Simulation summary

Q: What does HSE give for Cr2Al (P-3m1) (spins up-up-down)?
A: The density of states N(E) averaged over approximately EF ± 0.4 eV is 0.389 states/eV per atom and the maximum site-projected spin moment is 0.000 μ_B.
In the lab, Cr2Al (I4/mmm) shows an ordered moment of 0.9 μB (for Cr, neutron diffraction).